First-principles data

Within r2SCAN, CsZnBP2O8 (space group P-1) (at 300 K) is found to have a c-axis lattice thermal conductivity of 1.1 W/(m·K).
Within r2SCAN+rVV10, Cd2ZnTe2Se (space group No. 36) is found to have a mean Cd on-site force constant of 80 N/m, a mean Zn on-site force constant of 88 N/m, a mean Te on-site force constant of 112 N/m and a mean Se on-site force constant of 122 N/m.
Within HSE06, La3TaS7 (space group No. 63) is found to have a calculated band-gap energy of 2.05 eV.
Within PBEsol, ordered Al0.5In0.5N (space group No. 115) is found to have a shear sound speed (polycrystalline) of 3.776 km s⁻¹ and a Debye temperature from elastic constants of 536.9 K.
Within SCAN0, hexagonal magnesium boronitride is found to have a calculated band-gap energy of 3.40 eV.
Within r2SCAN, LiTaO3 (lithium metatantalate) (space group No. 2) is found to have a Ta quadrupolar coupling constant CQ (absolute value) of 730 MHz and a highest nuclear quadrupole resonance frequency of tantalum of 155 MHz.
Within r2SCAN, ScHfCuZn (space group No. 216) is found to have a magnetization M of 0.20 μB per atom.
Within Meep, on r2SCAN, Ca3Pd2Ga2 (space group Pbcm) is found to have a wire-grid extinction ratio (ER) at λ = 193 nm of 8.1 dB and a wire grid polarizer transmission (193 nm) of 21 %.
Within r2SCAN, Ca5Au3 (space group No. 193) is found to have a CIE 1976 lightness of 90, a CIELAB red-green coordinate a* of -1, a CIELAB b* (+ yellow, − blue) of 1 and a C* (CIELAB color) of 1.
LaPdAuGa2 (space group No. 129) was studied in r2SCAN, where its total DOS at the Fermi energy calculated with SOC equals 0.51 per eV per atom.
Cu6InP3 (space group P3m1) was studied in r2SCAN+rVV10, where its magnetization M equals 0.00 μB per atom.
Within r2SCAN + spin-orbit coupling, conduction-band electrons in Cu2InAlS4 (space group No. 82) is found to have a (PF/τ)_max (300 K) of 1.8 ×10¹⁰ W/(m K² s), a (PF/τ)_max (600 K) of 4.8 ×10¹⁰ W/(m K² s) and a (PF/τ)_max (900 K) of 8.5 ×10¹⁰ W/(m K² s).